Simulation summary

Within PET-OMat-S (machine-learned potential), ordered Sn0.25Si0.25Ge0.5 (No. 160) is found to have a conventional cell volume (hexagonal axes) of 309.8 Å³ and a number of atoms in the cell of 12. Within r2SCAN+rVV10, Y4CuTe8 (Pc) is found to have a conventional cell volume of 759.7 Å³ and a number of atoms in the cell of 26. Within rVV10, C7BrF4N (No. 33) is found to have a conventional cell volume of 713.9 Å³ and a number of formula units Z of 4. Within r²SCAN, Sc2AsS (No. 166) is found to have a conventional cell volume (hexagonal axes) of 229.9 Å³ and a number of atoms in the cell of 12.